Computed values

Q: What does r2SCAN+U give for Fe9Ti7O24 (P1, #1)?
A: The conventional cell volume (40 atoms) is 421.6 Å³.

Task: estimate the r2SCAN+rVV10 result for RuPtP4 (P21, #4).
Answer: unit cell volume (12 atoms) 184.0 Å³

Q: What does PET-OMat-S (machine-learned potential) give for Ba6PtAg (Amm2)?
A: The volume of the conventional unit cell (Z = 2) is 761.4 Å³.

Task: estimate the PBEsol result for BaSiCl5F (I4mm, #107).
Answer: cell volume V 505.9 Å³, number of atoms in the cell 16 and volume per atom 31.62 Å³

Q: What does r²SCAN give for KBaGdWO6 (F-43m)?
A: The volume of the conventional unit cell is 593.2 Å³ and the number of formula units Z is 4.

Q: What does rev-vdW-DF2 give for TeO2F2 (P4/mmm, #123)?
A: The cell volume V is 92.52 Å³ and the number of formula units Z is 1.

Task: estimate the HSE06 result for HfZr3Ir4Sb4 (P-42m, #111).
Answer: unit cell volume 255.6 Å³ and number of formula units Z 1

Q: What does PBEsol give for ScGaN2 (Pmc21, #26)?
A: The volume of the conventional unit cell is 101.2 Å³ and the number of formula units Z is 2.

Q: What does OFR2 give for Ti2Mo (I4/mmm, #139)?
A: The unit cell volume is 97.17 Å³, the number of formula units Z is 2 and the volume per atom is 16.20 Å³.

Q: What does r²SCAN give for CmFeAsO (P4/nmm, #129)?
A: The unit-cell volume (8 atoms) is 135.9 Å³.

Q: What does MACE-MPA-0 (machine-learned potential) give for Ti2NiZn (P4/mmm)?
A: The cell volume is 58.26 Å³, the number of atoms in the cell is 4 and the volume per atom is 14.56 Å³.

Q: What does r²SCAN give for Hf3VFe8 (R3m, #160) (remark: doubtful)?
A: The cell volume V (hexagonal axes) is 506.5 Å³ and the number of atoms in the cell is 36.

Task: estimate the HSE06 result for FePdAl2 (P4/mmm, #123).
Answer: volume of the conventional unit cell (Z = 1) 50.42 Å³

Task: estimate the r²SCAN result for BeCdSn2As4 (I-4, #82).
Answer: unit cell volume (16 atoms) 402.1 Å³

Task: estimate the PET-MAD-S 1.6 (machine-learned potential) result for In3GaSb4 (P-43m, #215).
Answer: cell volume 267.3 Å³ and number of formula units Z 1

Task: estimate the BEEF-vdW result for delta-NaAsSe2.
Answer: unit cell volume 1811 Å³ and number of formula units Z 16

Task: estimate the r²SCAN result for BiMg3Al5Te9 (P1, #1).
Answer: unit-cell volume (Z = 1) 593.1 Å³

Q: What does PET-MAD-S 1.6+D3(BJ) (machine-learned potential) give for ordered Cd0.5Zn0.5Te (Pmn21, #31)?
A: The cell volume V is 248.6 Å³ and the number of atoms in the cell is 8.

Q: What does HSE06 give for Ti2OBr6 (Pa-3, #205)?
A: The volume of the unit cell is 1871 Å³, the number of formula units Z is 4 and the volume per atom is 51.97 Å³.

Task: estimate the BEEF-vdW result for NbWAlCu (Pmm2, #25).
Answer: unit cell volume (4 atoms) 62.22 Å³

Task: estimate the r²SCAN result for barium bromate (Ba(BrO3)2) (Fdd2, #43).
Answer: unit cell volume (Z = 8) 1306 Å³ and volume per atom 18.14 Å³

Task: estimate the PET-MAD-S 1.6 (machine-learned potential) result for Ba2Pt2Pd2Sb3 (I-4m2, #119).
Answer: volume of the conventional unit cell (Z = 2) 460.6 Å³

Task: estimate the PET-OMAD-S+D3(BJ) (machine-learned potential) result for WMoS3Se (P3m1, #156).
Answer: unit cell volume 203.3 Å³, number of formula units Z 2 and volume per atom 16.94 Å³

Task: estimate the MACE-MPA-0 (machine-learned potential) result for GeNi6Ga (P4/mmm).
Answer: unit cell volume 91.65 Å³ and number of atoms in the cell 8